DFT results

Crystal	Space group	System	Method	Remark	Result
AuZr₄Ge	P4/mcc	-	DFT-r2SCAN	-	bulk modulus B 123 GPa
Ga₄InAgTe₈	C2	Cd_Ga (site 2 of 3), 25% Cd	TASK	doubtful	total magnetization of the cell 0.490 Bohr magnetons; highest spin magnetic moment among all atomic sites 0.079 Bohr magnetons
TbPt2In	P63/mmc	-	DFT-r2SCAN	-	real part of the relative permittivity at 633 nm -4.0; optical dielectric constant (imaginary part, 633 nm) 13
In₃Sc₂YN₆	P-3m1	-	r2SCAN+rVV10	-	computed band gap E_g 1.09 eV
LaNi2Si	Cmcm	-	DFT-r2SCAN	-	plasma energy 3.89 eV; square root of the mean-square Fermi velocity 3.84 ×10⁵ m/s; figure of merit ρ_0λ 13.4 ×10⁻¹⁶ Ω m²; minimum plasma frequency 3.11 eV; largest principal value of ω_p 4.46 eV; ρλ product along the best axis 10.4 ×10⁻¹⁶ Ω m²
Sn₄InAu₃Ba₂	P-4m2	-	DFT-r2SCAN	-	average Bader charge of Ba 1.31 e; average Bader charge of Au -1.03 e; average Bader charge of In 0.09 e; average Bader charge of Sn 0.10 e
MnAgTe₃	R-3	-	r2SCAN+rVV10	-	Mn-projected spin moment magnitude from a calculation with spin-orbit coupling 3.53 Bohr magnetons; Te-projected spin moment magnitude from a calculation with spin-orbit coupling 0.17 Bohr magnetons; net μ_spin (SOC) 2.76 μB per formula unit
Ni₂CoLa	R-3m	-	DFT-r2SCAN	-	mean Bader atomic volume of lanthanum 22.8 Å^3; mean Bader atomic volume of cobalt 15.8 Å^3; mean Bader atomic volume of nickel 15.9 Å^3